Simulation summary

SCAN predicts that Fe4 Ni1 Pt3 (space group Pmmm) (remark: another spin order may be lower) has a net moment of 14.07 μB/formula unit.
r2SCAN meta-GGA predicts that Ba1 Pd5 Si1 (space group P4/mmm) has a total spin moment of 0.00 μB per formula unit.
r2SCAN meta-GGA gives Ag3 O4 (space group P2_1/c) (remark: the magnetic order is undecided) a total magnetic moment per formula unit of 0.6 μB.
r2SCAN meta-GGA predicts that kappa-Co3AlC (space group Pm-3m) has a total magnetic moment of 2.87 μB/formula unit.
r²SCAN+rVV10 gives CoTe (space group P63/mmc) a magnetic moment of 0.00 μB per formula unit.
GGA-PBE predicts that O6 Pa1 Sc1 Sr2 (space group I4/m) has a net moment per formula unit of 0.00 μB.
r2SCAN meta-GGA gives Ni2 Si2 Tm1 (space group I4/mmm) (remark: 4f moments left out) a total magnetization of 0.00 μB per formula unit.
TM predicts that Co3 Fe2 Ge1 (space group P-3m1) has a magnetic moment of 10.34 μB/formula unit.
r2SCAN meta-GGA gives As30 Ba1 Cs1 La32 (space group P422) a net moment per formula unit of 0.00 μB.
r²SCAN+U gives O9 Sn1 V3 (space group Cc) (remark: the magnetic order is undecided) a magnetic moment per formula unit of 1.00 μB.
r2SCAN meta-GGA predicts that O7 Pb2 Pt2 (space group Fd-3m) has a net moment of 0.63 μB/formula unit.
r²SCAN+U predicts that stoiberite (Cu5V2O10) has a magnetic moment per formula unit of 0.00 μB.
r2SCAN meta-GGA gives Ag1 Ga1 Y1 (space group C2/m) a magnetic moment per formula unit of 0.00 μB.
r2SCAN meta-GGA predicts that TbAlCH (space group R-3m) (remark: 4f moments left out) has a total spin moment of 0.00 μB per formula unit.
GGA-PBEsol predicts that Mn5Fe4Ni (space group P4/mmm) (remark: another spin order may be lower) has a total magnetization of 16.43 μB per formula unit.
GGA-PBE gives Sb2 Si1 Zr6 (space group P-62m) a net moment per formula unit of 0.00 μB.
r2SCAN meta-GGA gives Cr1 La1 O4 (space group I4_1/amd) a total spin moment of 0.00 μB per formula unit.
r²SCAN+rVV10 predicts that P1 Pr1 S1 (space group Pnma) (remark: 4f moments left out) has a magnetic moment of 0.00 μB/formula unit.
r2SCAN meta-GGA gives Ga2 Nd1 O6 Sm1 (space group P2_1/m) (remark: 4f moments left out) a net magnetic moment of 0.00 μB per formula unit.
r²SCAN+rVV10 gives Cd1 Hg8 Pb1 Rb4 S16 Tl2 (space group P1) a net magnetic moment of 0.00 μB per formula unit.
r²SCAN+rVV10 predicts that Be3 Hg1 O4 (space group I-4m2) has a total spin moment of 0.00 μB/formula unit.
r²SCAN+rVV10 gives As3 Ba1 Cu3 K2 (space group R-3c) a magnetic moment per formula unit of 0.00 μB.
r²SCAN+rVV10 gives Ce5 Sn3 (space group I4/mcm) a total magnetic moment per formula unit of 8.69 μB.
r²SCAN+rVV10 gives Au1 Fe1 I6 K2 (space group P2_1/c) a magnetic moment per formula unit of 0.00 μB.